Simulation summary

AgCaNiSi2 (space group I-4m2), on the lattice of CaNiCuSi2; HSE12s; lowest optical-branch frequency at the BZ center (negative for an imaginary mode) 123.1 1/cm
rock-salt InN (space group Fm-3m), +3% uniaxial strain along [110]; r²SCAN; lowest optical-branch frequency at the BZ center (negative for an imaginary mode) 224.1 1/cm
NiZn8 (space group I4/mmm); PBEsol; lowest optical-branch frequency at the BZ center (negative for an imaginary mode) 102.5 1/cm
Mg2Cd2BeSe5 (space group Imm2); r²SCAN; lowest optical-branch frequency at the BZ center (negative for an imaginary mode) 38.81 1/cm; mean electronic dielectric constant ε∞ 5.337; directionally averaged long-wavelength refractive index 2.310
CoPd2 (space group C2/m); PET-OMat-S (machine-learned potential); lowest optical-branch frequency at the BZ center (negative for an imaginary mode) 63.47 1/cm
Au2CaMgSn (space group I-4m2); HISS; lowest optical-branch frequency at the BZ center (negative for an imaginary mode) 52.11 1/cm
Al2GeS (space group I-42d); PET-OMAD-S (machine-learned potential); lowest optical-branch frequency at the BZ center (negative for an imaginary mode) 87.42 1/cm; lattice thermal conductivity at 300 K, averaged over x, y and z 12.33 W/m·K; lattice thermal conductivity κ⊥ (normal to c) at 300 K 12.65 W/m·K; lattice contribution to the c-axis thermal conductivity at 300 K 11.71 W/m·K; orientation-averaged phonon thermal conductivity at 300 K for isotopically pure material 12.74 W/m·K
Al4Cu2Fe (space group I4/mmm); HSE06; lowest optical-branch frequency at the BZ center (negative for an imaginary mode) 123.0 1/cm
Co5Ga (space group Cmmm); PBEsol; lowest optical-branch frequency at the BZ center (negative for an imaginary mode) 141.6 1/cm
Cu2Ga3La (space group P6/mmm), -0.8% biaxial strain in the (10-10) plane; PET-OMat-S (machine-learned potential); lowest optical-branch frequency at the BZ center (negative for an imaginary mode) 72.48 1/cm
Ge2O3 (space group R-3); r2SCAN+rVV10; lowest optical-branch frequency at the BZ center (negative for an imaginary mode) 150.5 1/cm
CdRh2Zn (space group Fm-3m); PBEsol; lowest optical-branch frequency at the BZ center (negative for an imaginary mode) 149.2 1/cm
FeGe3La (space group I4mm), -1.5% biaxial strain in the (001) plane; HSE06; lowest optical-branch frequency at the BZ center (negative for an imaginary mode) 103.7 1/cm
BGa2NP2 (space group Cm); r²SCAN; lowest optical-branch frequency at the BZ center (negative for an imaginary mode) 132.4 1/cm
CsCl-type HK (space group Pm-3m), +1.2% biaxial strain in the (001) plane; PBEsol; lowest optical-branch frequency at the BZ center (negative for an imaginary mode) 397.0 1/cm; mean electronic dielectric constant ε∞ 3.215; directionally averaged long-wavelength refractive index 1.793; optical birefringence (extraordinary minus ordinary) -0.004 [measured: unstrained HK (cubic, Fm-3m): refractive index = 1.453 (at 589 nm)]
BeO (space group P42/mnm), +3% uniaxial strain along [100]; r2SCAN+D3(BJ); lowest optical-branch frequency at the BZ center (negative for an imaginary mode) 195.5 1/cm; mean electronic dielectric constant ε∞ 2.891; directionally averaged long-wavelength refractive index 1.700 [measured: unstrained BeO (P63mc): electronic permittivity = 2.9 (from n squared), refractive index = 1.724 (at 589 nm)]
AgCdIrH6 (space group F-43m); HSE06; lowest optical-branch frequency at the BZ center (negative for an imaginary mode) -332.9 1/cm
InLa2Sn (space group P4/mmm); HSE06; lowest optical-branch frequency at the BZ center (negative for an imaginary mode) 70.06 1/cm
C2CsKPd (space group P3m1), on the lattice of RbKPdC2; MACE-MPA-0 (machine-learned potential); lowest optical-branch frequency at the BZ center (negative for an imaginary mode) 39.94 1/cm
CsClF (space group I4/mmm); r²SCAN; lowest optical-branch frequency at the BZ center (negative for an imaginary mode) 33.79 1/cm
AsNO (space group Cc); r²SCAN; lowest optical-branch frequency at the BZ center (negative for an imaginary mode) 185.4 1/cm; lattice thermal conductivity at 300 K, averaged over x, y and z 28.92 W/m·K; orientation-averaged phonon thermal conductivity at 300 K for isotopically pure material 28.93 W/m·K
Ge2Re3Sn (space group P6/mmm), on the lattice of Mn3SnGe2; HSE12s (remark: doubtful: it relaxed to a cell whose proportions differ from the given one's by over 8%); lowest optical-branch frequency at the BZ center (negative for an imaginary mode) -130.2 1/cm
GeMo2Si (space group Pmmm); PBEsol; lowest optical-branch frequency at the BZ center (negative for an imaginary mode) -129.9 1/cm
Cu3Ni3Pt (space group R3m); SevenNet-l3i5 (machine-learned potential); lowest optical-branch frequency at the BZ center (negative for an imaginary mode) 42.88 1/cm
CsHgKPb (space group Ama2); r²SCAN; lowest optical-branch frequency at the BZ center (negative for an imaginary mode) 29.71 1/cm
Se2SnZn (space group P63mc); rev-vdW-DF2; lowest optical-branch frequency at the BZ center (negative for an imaginary mode) -68.86 1/cm
Al5PSb4 (space group R3m), at 1.5 GPa; r²SCAN; lowest optical-branch frequency at the BZ center (negative for an imaginary mode) 40.60 1/cm; lattice thermal conductivity at 300 K, averaged over x, y and z 26.70 W/m·K; lattice thermal conductivity κ⊥ (normal to c) at 300 K 29.29 W/m·K; orientation-averaged phonon thermal conductivity at 300 K for isotopically pure material 27.21 W/m·K
Au3SnSr (space group P4/nmm); SevenNet-0 (machine-learned potential); lowest optical-branch frequency at the BZ center (negative for an imaginary mode) -33.24 1/cm
FeB (space group Cmcm); PBEsol; lowest optical-branch frequency at the BZ center (negative for an imaginary mode) 233.0 1/cm
NaS2Y (space group R-3m); r²SCAN; lowest optical-branch frequency at the BZ center (negative for an imaginary mode) 128.2 1/cm; mean electronic dielectric constant ε∞ 4.741; directionally averaged long-wavelength refractive index 2.177; optical birefringence (extraordinary minus ordinary) -0.256
Sc3SeTe2 (space group P-3m1), -1.5% uniaxial strain along [0001]; PBEsol; lowest optical-branch frequency at the BZ center (negative for an imaginary mode) 100.3 1/cm
AsBiGaIn (space group P3m1); AM05; lowest optical-branch frequency at the BZ center (negative for an imaginary mode) 34.89 1/cm